{"formula": "ilmenite SnCdO3", "xc": "DFT-PBEsol", "unit cell volume (hexagonal axes) [Å³]": 389.3, "number of atoms in the cell": 30}
{"formula": "MgCu2GeTe4", "sg": "I-4, No. 82", "xc": "PBEsol0", "unit cell volume [Å³]": 442.5, "number of formula units Z": 2}
{"formula": "wurtzite HgS", "sg": "P63mc", "xc": "DFT (LDA)", "unit cell volume [Å³]": 99.19, "number of atoms in the cell": 4, "volume per atom [Å³]": 24.80}
{"formula": "YBCO (YBa2Cu3O7)", "xc": "rSCAN", "unit cell volume (Z = 1) [Å³]": 171.4}
{"formula": "Zn2HgBeTe4", "sg": "I-4, No. 82", "xc": "DFT-PBEsol", "unit cell volume (Z = 2) [Å³]": 443.7, "volume per atom [Å³]": 27.73}
{"formula": "SnMoTi2", "sg": "Cmcm, No. 63", "xc": "r2SCAN+SOC", "unit cell volume [Å³]": 274.0, "number of atoms in the cell": 16}
{"formula": "Ga2IrSr2", "sg": "C2/m, No. 12", "xc": "DFT-r2SCAN", "unit cell volume (20 atoms) [Å³]": 513.0}
{"formula": "Au3Pt4Cr", "sg": "I4/mmm, No. 139", "xc": "TM", "unit cell volume [Å³]": 248.8, "number of atoms in the cell": 16}
{"formula": "Ga4Li3NiCa2", "sg": "P-4m2, No. 115", "xc": "r2SCAN+rVV10", "unit cell volume [Å³]": 185.1, "number of formula units Z": 1}
{"formula": "antifluorite Na2Se", "sg": "Fm-3m", "xc": "DFT-HSE06", "unit cell volume [Å³]": 313.7, "number of formula units Z": 4, "volume per atom [Å³]": 26.14}
{"formula": "Y2MnNiGe4", "sg": "Amm2", "xc": "DFT-r2SCAN", "unit cell volume [Å³]": 297.0, "number of atoms in the cell": 16}
{"formula": "MoNpB4", "sg": "Pbam, No. 55", "xc": "DFT-r2SCAN", "unit cell volume [Å³]": 256.3, "number of atoms in the cell": 24}
{"formula": "LaSbO4", "sg": "I41/a, No. 88", "xc": "SevenNet-l3i5 (machine-learned potential)", "unit cell volume (24 atoms) [Å³]": 350.4, "volume per atom [Å³]": 14.60}
{"formula": "ZnHgSeS", "sg": "P3m1, No. 156", "xc": "Stillinger-Weber (force field)", "unit cell volume [Å³]": 95.07, "number of formula units Z": 1}
{"formula": "Pt7Mn3", "sg": "C2/m, No. 12", "xc": "DFT-r2SCAN", "unit cell volume [Å³]": 299.0, "number of atoms in the cell": 20, "volume per atom [Å³]": 14.95}
{"formula": "HfLaMg6", "sg": "P4/mmm, No. 123", "xc": "PET-OMat-S (machine-learned potential)", "unit cell volume [Å³]": 193.2, "number of atoms in the cell": 8}
{"formula": "NiPd2PtSi4", "sg": "Pm, No. 6", "xc": "PET-OMat-S (machine-learned potential)", "unit cell volume [Å³]": 115.5, "number of formula units Z": 1}
{"formula": "WSnO4", "sg": "Cc, No. 9", "xc": "DFT-HSE06", "unit cell volume (Z = 4) [Å³]": 334.3}
{"formula": "BeCdSi2Bi4", "sg": "I-4, No. 82", "xc": "SG4", "unit cell volume (Z = 2) [Å³]": 473.9, "volume per atom [Å³]": 29.62}
{"formula": "MgCoAl4", "sg": "Pmma", "xc": "DFT-r2SCAN", "unit cell volume (12 atoms) [Å³]": 191.6}
{"formula": "Cs2PoI6", "sg": "Fm-3m, No. 225", "xc": "r2SCAN+rVV10", "unit cell volume [Å³]": 1637, "number of atoms in the cell": 36, "volume per atom [Å³]": 45.48}
{"formula": "Ni5Ru3", "sg": "Cmmm, No. 65", "xc": "MACE-MPA-0 (machine-learned potential)", "unit cell volume [Å³]": 194.3, "number of atoms in the cell": 16}
{"formula": "Pb2CsCl5", "sg": "I4/mcm, No. 140", "xc": "PBEsol+D3", "unit cell volume [Å³]": 927.4, "number of formula units Z": 4}
{"formula": "pyrite CoS2", "xc": "DFT-r2SCAN", "unit cell volume (12 atoms) [Å³]": 168.8}